Calculated properties

[DFT-HSE06] LiTaO2 (R3m, No. 160): computed band gap = 2.70 eV
[DFT-HSE06] FrAs4O6At (P6/mmm, No. 191): computed band gap = 3.20 eV
[r2SCAN+U] KNa2PuI6 (R3, No. 146): computed band gap = 1.77 eV
[r2SCAN+rVV10] C12H23N2P (Cmc2_1, No. 36): computed band gap = 3.79 eV
[DFT-HSE06] Cu5Ge2S7 (Cc): computed band gap = 0.00 eV
[DFT-HSE06] Li4SrAs2 (R-3m, No. 166): computed band gap = 1.48 eV
[DFT-HSE06] ordered Al0.5In0.5P0.25As0.25Sb0.5 (Fmm2, No. 42), [100] axis strained uniaxially by +2%: computed band gap = 0.97 eV
[DFT-HSE06] C24H20N6O2 (P-1): computed band gap = 2.74 eV